Simulation summary

HgCr2Se4 (Fd-3m)
functional: r²SCAN
formation energy relative to the convex hull: 0.0 meV per atom
atomization energy per atom: 3.21 eV/atom
density of states at the Fermi energy: 0.002 per eV per atom
band value of the electronic specific heat coefficient: 0.042 mJ/(mol K²)
D_calc: 6.49 g cm⁻³
spin-orbit-corrected formation energy per atom: -0.706 eV/atom